Calculated properties

With r2SCAN+U, we obtain for Cs3Co2Fe2O8 (space group P1, triclinic) a FM stabilisation energy against the most favourable competing order of -466 meV per magnetic atom.
With r2SCAN+U, we obtain for NaCoF4 (space group Fdd2, orthorhombic) a FM stabilisation energy against the most favourable competing order of -40 meV per magnetic atom.